1. ScYN2 (space group I41/amd, tetragonal): MACE-MPA-0 (machine-learned potential) unit-cell volume 211.6 Å³, number of formula units Z 4
2. Au2CoSn (space group Fm-3m): MACE-MPA-0 (machine-learned potential) (remark: not the ground state) unit-cell volume (16 atoms) 282.7 Å³, volume per atom 17.67 Å³
3. cubic yttrium oxide fluoride (space group F-43m, cubic): optB88-vdW unit-cell volume 158.6 Å³, number of atoms in the cell 12
4. InAlB2Sb4 (space group Pmm2): GGA-PBEsol unit-cell volume 193.9 Å³, number of atoms in the cell 8
5. SrY3Mg4 (space group P4/mmm, tetragonal): GGA-PBEsol unit-cell volume (Z = 1) 226.8 Å³
6. Cs2Ba(O2)2 (space group Ibam, orthorhombic): r²SCAN unit-cell volume 621.3 Å³, number of formula units Z 4
7. TiRhZn4 (space group F-43m, cubic): r²SCAN unit-cell volume 330.7 Å³, number of formula units Z 4
8. Cu2ZnIn2S5 (space group Cm): r²SCAN unit-cell volume 417.4 Å³, number of formula units Z 2
9. BaMg2Te3 (space group Immm, orthorhombic): r²SCAN unit-cell volume (12 atoms) 399.9 Å³
10. Hf2ZrMoO8 (space group Pmm2, orthorhombic): GGA-PBE unit-cell volume 131.6 Å³, number of formula units Z 1
11. MoRu4Al3 (space group Im-3m, cubic): r²SCAN unit-cell volume (16 atoms) 218.6 Å³
12. discandium trisulfide (Sc2S3) (space group Immm, orthorhombic): r²SCAN unit-cell volume 215.7 Å³, number of formula units Z 2
13. Cd29In2Se24S8 (space group P-42m): r²SCAN+rVV10 unit-cell volume 1749 Å³, number of formula units Z 1, volume per atom 27.76 Å³
14. dirubidium selenide (Rb2Se) (space group P-62m, hexagonal): r²SCAN+rVV10 unit-cell volume (Z = 3) 339.8 Å³
15. Y2Mn2B7C (space group Pmc21, orthorhombic): r²SCAN unit-cell volume 229.7 Å³, number of formula units Z 2
16. Li2PbPBi (space group P4mm): PET-OMAD-S (machine-learned potential) unit-cell volume 119.0 Å³, number of atoms in the cell 5, volume per atom 23.79 Å³